Computed values

We ran G0W0 from r²SCAN on SrNi4O8 [R-3m] (start: r²SCAN) and found that its CBM spin splitting (G0W0, r²SCAN starting point) is 0.00 eV and its energy separation between the spin-up and spin-down valence band maxima in single-shot GW starting from r2SCAN is 0.00 eV.